| compound | space group | method | unit-cell volume [Å³] | number of atoms in the cell |
|---|---|---|---|---|
| trigonal Ti$_{3}$SSe$_{3}$Te$_{2}$ | P3m1 | HSE06+D3(BJ) | 192.3 | 9 |